CaMg2Te3 (Cmcm)
functional: DFT-r2SCAN
conventional cell volume (24 atoms): 824.1 Å³

Ga2Al4N5P (P3m1)
functional: DFT-HSE06
conventional cell volume: 144.2 Å³
number of atoms in the cell: 12
volume per atom: 12.02 Å³

LuC3O6H3 (R3m, No. 160)
functional: DFT (LDA)
conventional cell volume (hexagonal axes, Z = 3): 337.7 Å³

La3CI5 (P-1, No. 2)
functional: r2SCAN+rVV10
conventional cell volume (Z = 2): 676.1 Å³

1T-TiSSe
functional: DFT (LDA)
conventional cell volume (Z = 1): 55.65 Å³
volume per atom: 18.55 Å³

Fe3Mn4TiO12 (Im-3, No. 204)
functional: PBE+U
conventional cell volume: 411.2 Å³
number of atoms in the cell: 40

In3Al3SbAs4P (Cm, No. 8)
functional: DFT-PBEsol
conventional cell volume: 620.3 Å³
number of atoms in the cell: 24

ordered KCaAs0.25P0.75 (I4mm, No. 107)
functional: DFT-PBEsol
conventional cell volume (24 atoms): 740.0 Å³

CoFeMn (Pnma, No. 62)
functional: DFT-r2SCAN
conventional cell volume: 146.5 Å³
number of atoms in the cell: 12

Ac4Te5S (P21/m, No. 11)
functional: r2SCAN+rVV10
conventional cell volume: 724.8 Å³
number of formula units Z: 2

Sr3Co3N5 (P-1)
functional: DFT-r2SCAN
conventional cell volume (Z = 2): 315.0 Å³

MgBa2O3 (Immm, No. 71)
functional: mBEEF
conventional cell volume (12 atoms): 205.5 Å³

SnNiErLi (F-43m, No. 216)
functional: PET-OMat-S (machine-learned potential)
conventional cell volume (Z = 4): 275.4 Å³

GeC2O6 (C222, No. 21)
functional: DFT-PBEsol
conventional cell volume (Z = 2): 188.8 Å³

Au3Sc (I4/mmm, No. 139)
functional: DFT-r2SCAN
conventional cell volume (Z = 2): 143.7 Å³

ordered Mg0.5Zn0.5O (Cmmm, No. 65)
functional: PBE+D3
conventional cell volume: 203.8 Å³
number of atoms in the cell: 16

BeCl2 (I213, No. 199)
functional: DFT-r2SCAN
conventional cell volume (Z = 36): 8554 Å³

Ga3Ni4Mg (R-3m, No. 166)
functional: DFT-r2SCAN
conventional cell volume (hexagonal axes, Z = 3): 294.3 Å³

GaBa (Cmcm, No. 63)
functional: r2SCAN+rVV10
conventional cell volume: 273.2 Å³
number of atoms in the cell: 8
volume per atom: 34.15 Å³

alpha-V2O5
functional: PET-OMAD-S (machine-learned potential)
conventional cell volume (14 atoms): 179.8 Å³

BiY2NaO6 (R3, No. 146)
functional: DFT-r2SCAN
conventional cell volume (hexagonal axes, 30 atoms): 432.3 Å³

ordered Sc0.75In0.25N (R-3m, No. 166)
functional: revPBE
conventional cell volume (hexagonal axes): 291.1 Å³
number of atoms in the cell: 24

ZrHfCN (P3m1, No. 156)
functional: PET-OMat-S (machine-learned potential)
conventional cell volume: 99.12 Å³
number of formula units Z: 2

AlPtGe (F-43m, No. 216)
functional: DFT-PBEsol
conventional cell volume (12 atoms): 207.5 Å³
volume per atom: 17.29 Å³

Nb2TaP3 (P-6m2, No. 187)
functional: DFT-PBE
conventional cell volume (Z = 1): 96.02 Å³

Bi2Si3O9 (P63/m, No. 176)
functional: DFT-PBEsol
conventional cell volume (28 atoms): 384.3 Å³

Ga2Cd2ZnLa2 (Cm, No. 8)
functional: SevenNet-0 (machine-learned potential)
conventional cell volume: 335.1 Å³
number of formula units Z: 2

ordered Al0.25In0.75 (Pm-3m, No. 221)
functional: DFT-PBEsol
conventional cell volume (4 atoms): 94.11 Å³

Fe2Ti3WP6O24 (P1, No. 1)
functional: r2SCAN+U
conventional cell volume (36 atoms): 449.3 Å³
volume per atom: 12.48 Å³

MnP-type PdSi
functional: DFT-PBEsol
conventional cell volume (Z = 4): 116.7 Å³

tetragonal NaNbO3 (P4/mbm)
functional: DFT (LDA)
conventional cell volume: 115.0 Å³
number of atoms in the cell: 10

HfP2O7 (Pnnm)
functional: DFT-r2SCAN
conventional cell volume: 309.4 Å³
number of atoms in the cell: 20
volume per atom: 15.47 Å³